Simulation summary

Ag<sub>2</sub>Hf(PO<sub>4</sub>)<sub>2</sub> (P-3); DFT (r2SCAN); static dielectric constant 12.1
BaMg2Ga2N4 (Cm), at 300 K; DFT (r2SCAN); lattice thermal conductivity within one 100 nm grain (a) 3.4 W/(m K); lattice thermal conductivity within one 100 nm grain (b) 7.2 W/(m K); lattice thermal conductivity within one 100 nm grain (c) 3.2 W/(m K)
Sr<sub>2</sub>La<sub>2</sub>O<sub>5</sub> (C2/m); DFT (r2SCAN); theoretical band gap 3.94 eV
a-Hf<sub>0.4</sub>Y<sub>0.23</sub>Al<sub>0.21</sub>Zr<sub>0.16</sub>O<sub>1.599</sub>N<sub>0.12</sub>; r2SCAN+rVV10 (remark: a learned potential made the glass); mean Born charge (Al) 2.93 e; mean Born charge (Hf) 4.82 e; mean Born charge (N) -2.98 e; mean Born charge (O) -2.42 e; mean Born charge (Y) 3.88 e; mean Born charge (Zr) 4.95 e
C<sub>15</sub>H<sub>16</sub>N<sub>2</sub>O (Cc); hybrid DFT (HSE06); theoretical band gap 4.03 eV
ScZrN (P-6m2); DFT (r2SCAN); colour CIELAB (L*) 77; colour CIELAB (a*) 0.00; colour CIELAB (b*) 6; colour CIELAB (C*) 6
PbSb2O6-type CaSb<sub>2</sub>O<sub>6</sub>, O vacancy; DD-RSH-CAM (remark: further charges may be stable); transition level above valence band (+2/0) 4.08 eV; transition level below conduction band (+2/0) 2.62 eV; transition level above valence band (0/-1) 6.01 eV; transition level below conduction band (0/-1) 0.68 eV; transition level above valence band (-1/-2) 6.44 eV
YAl2N3 (Cmc21); DFT (r2SCAN); formation energy -1.64 eV per atom